DFT results

Task: estimate the r²SCAN+rVV10 with HSE06 band edges result for Si on S's site in 2H-WS2 in P63/mmc.
Answer: (0/-) charge transition level above the VBM 0.12 eV, (0/-) charge transition level below the CBM 1.46 eV, (-/2-) charge transition level above the VBM 1.23 eV and (-/2-) charge transition level below the CBM 0.35 eV

Task: estimate the GGA-PBEsol result for C₃TlZr₄ in #194.
Answer: density ρ 8.16 g/cm³, energy relative to the most stable decomposition products 3 meV/atom and DOS(EF) 0.25 per eV per atom

Q: What does r²SCAN+rVV10 give for a substitutional Cd impurity at the Al site (site 2 of 2) in Al₂GaInP₄ in #82 (1 out of 10)?
A: The substitutional energy is 2.14 eV.

Q: What does r²SCAN+rVV10 give for Bi₂Zr in #140?
A: The avg. Bader vol. (Zr) is 17.0 Å^3 and the avg. Bader vol. (Bi) is 31.0 Å^3.